First-principles data

When vacancy-ordered double perovskite rubidium hexabromostannate (on the r2SCAN+rVV10 structure) is calculated with r2SCAN+rVV10 with independent particles and HSE06's gap, where absorption reaches 1 per μm, the calculated Eg^opt is 2.76 eV.